Computed values

At the r2SCAN+U level, Cr(BF₄)₂ in C2/c, #15 shows a stiffness coefficient c46 of 2.8 GPa.